Computed values

Within r²SCAN+D3(BJ)-ATM, K3 Nb1 O9 Ta2 (P4/mmm) is found to have a volume of the unit cell of 189.9 Å³ and a number of atoms in the cell of 15. Pb4 S1 Se4 Sn1 (R3m) was studied in HSE06, where its volume of the unit cell (hexagonal axes, Z = 3) equals 851.1 Å³ and its volume per atom equals 28.37 Å³. Within PBE, gallium phosphate (I-4) is found to have a volume of the unit cell of 187.2 Å³ and a number of formula units Z of 2. Within r²SCAN, Nb2W8Mo (C2/m) is found to have a volume of the unit cell (Z = 2) of 356.3 Å³. Ge3 O8 Si1 (C2/m) was studied in r²SCAN, where its volume of the unit cell equals 214.6 Å³ and its number of formula units Z equals 2. thortveitite (scandium disilicate) was studied in r²SCAN+rVV10, where its volume of the unit cell (Z = 2) equals 251.5 Å³. Cs2 I5 Li3 (C2/m) was studied in PBEsol, where its volume of the unit cell equals 745.9 Å³ and its number of formula units Z equals 2. Within PBEsol, rock-salt magnesium oxide is found to have a volume of the unit cell (8 atoms) of 75.04 Å³ and a volume per atom of 9.381 Å³. Within PET-MAD-S 1.6 (machine-learned potential), Mo3 Nb1 (P4/mmm) is found to have a volume of the unit cell (Z = 1) of 64.87 Å³. Ca4PbO5 (C2/m) was studied in r²SCAN+rVV10, where its volume of the unit cell (Z = 2) equals 288.4 Å³. Within PBEsol, Ge1 Pb2 Si5 (P3m1) is found to have a volume of the unit cell of 196.9 Å³ and a number of atoms in the cell of 8. As1 Cu1 Ge1 Si2 Ta2 (P4/nmm) was studied in r²SCAN, where its volume of the unit cell equals 213.1 Å³ and its number of formula units Z equals 2.